| crystal | space group | method | result |
|---|---|---|---|
| gahnite (ZnAl₂O₄) | - | PBE+D3 | volume of the unit cell 541.7 Å³; number of formula units Z 8 |
| trigonal Sn₁₂GdSr₂CsO₁₆ | No. 143 | DFT-r2SCAN | volume of the conventional unit cell (32 atoms) 612.8 Å³; volume per atom 19.15 Å³ |
| cubic Ga₂Au | No. 225 | rev-vdW-DF2 | unit cell volume 235.4 Å³; number of formula units Z 4 |
| monoclinic Pb₆SSe₅ | No. 12 | DFT (LDA) | cell volume V (24 atoms) 654.5 Å³; volume per atom 27.27 Å³ |
| Sc2ZrCo3 | P4/mmm | DFT-r2SCAN | unit-cell volume (6 atoms) 95.35 Å³ |
| monoclinic Sc₃Pt₂Cs₃S₁₀ | No. 8 | r2SCAN+rVV10 | conventional cell volume 944.6 Å³; number of atoms in the cell 36 |
| trigonal MnLiNa₂H₆ | No. 164 | PET-OMat-S (machine-learned potential) | conventional cell volume 114.5 Å³; number of atoms in the cell 10 |
| B2 CoHf | No. 221 | AM05 | volume of the conventional unit cell (2 atoms) 29.92 Å³; volume per atom 14.96 Å³ |
| orthorhombic NbTaO₄F₂ | No. 44 | DFT-r2SCAN | cell volume V 243.7 Å³; number of formula units Z 2; volume per atom 15.23 Å³ |
| NbVCo | Amm2 | DFT-r2SCAN | unit cell volume (Z = 8) 334.3 Å³ |
| Sr2SnS3Se | Ama2 | DFT-PBEsol | cell volume 759.5 Å³; number of atoms in the cell 28 |
| Hg3SeS2 | Cmc21 | r2SCAN+rVV10 | volume of the unit cell (Z = 4) 640.8 Å³ |
| Nb2CN | P4/mmm | DFT-PBE | volume of the conventional unit cell 43.87 Å³; number of formula units Z 1 |
| monoclinic Be₂MgGd₂Si₂O₁₀ | No. 14 | DFT-r2SCAN | unit cell volume 356.7 Å³; number of atoms in the cell 34; volume per atom 10.49 Å³ |
| rhombohedral InSc₃S₃Se₃ | No. 160 | PET-OMAD-S+D3(BJ) (machine-learned potential) | unit cell volume (hexagonal axes, Z = 3) 636.1 Å³; volume per atom 21.20 Å³ |
| trigonal SrGeTeO₆ | No. 149 | DFT-r2SCAN | unit cell volume 121.4 Å³; number of atoms in the cell 9 |